When RbRuCl6 [R-3m, no. 166] is calculated with r2SCAN+rVV10, the nearest neighbours (Ru–Cl) is 2.30 Å and the nearest neighbours (Rb–Cl) is 3.41 Å.
We ran r2SCAN+U on BiCr(PO4)2 [P-3m1, no. 164] and found that its Curie Weiss temperature is -37 K.
We ran HSE06 on BaSrHf3S8 [Cm] and found that its lowest optical phonon at the zone centre (negative if imaginary) is 59.75 cm⁻¹.
When Dy4Ni13C4 [Cmmm, no. 65] is calculated with r2SCAN, the bulk modulus is 174 GPa.